Calculated properties

LiBiSe2 in R-3m
functional: r2SCAN+rVV10
binding energy of a hydrogen-like donor: 0.7 meV
orbital radius of a hydrogen-like donor: 131.2 Å
static permittivity that screens a point charge: 82.6